Computed values

ScZrTaO6 (space group P42nm) by r²SCAN → volume of the conventional unit cell 219.2 Å³, number of atoms in the cell 18
BaCl₃Rb (space group #148) by r²SCAN → unit cell volume (hexagonal axes) 1189 Å³, number of atoms in the cell 30, volume per atom 39.62 Å³